Simulation summary

- BF4In (#141): r2SCAN+rVV10 ΔEf -2.73 eV/atom
- B4LiTc (#71): derived from VASP (r2SCAN) and from harmonic phonons (PBEsol) volumetric heat capacity at 298 K (PBEsol, harmonic approximation) 3.11 MJ/(m³·K)